DFT results

Zr3Ni4 (I4/mmm); r2SCAN+rVV10; cell volume (Z = 2): 214.6 Å³
IrPTe (P213); GGA-PBEsol; conventional cell volume (Z = 4): 218.5 Å³; volume per atom: 18.21 Å³
Rh2AgCu3 (Pm); GGA-PBE; cell volume V: 83.45 Å³; number of formula units Z: 1; volume per atom: 13.91 Å³
MgTi4N5 (Immm); r2SCAN meta-GGA; volume of the conventional unit cell (Z = 2): 190.4 Å³
cassiterite (SnO2); RPBE+D3; unit cell volume: 75.75 Å³; number of formula units Z: 2
3R-GaSe; rev-vdW-DF2; volume of the conventional unit cell (hexagonal axes, Z = 6): 299.5 Å³
KBaB5O9 (P21/c); r2SCAN meta-GGA; cell volume V: 803.2 Å³; number of formula units Z: 4
Mg5HgSSe5 (Cm); MACE-MPA-0 (machine-learned potential); volume of the unit cell (Z = 2): 651.7 Å³; volume per atom: 27.16 Å³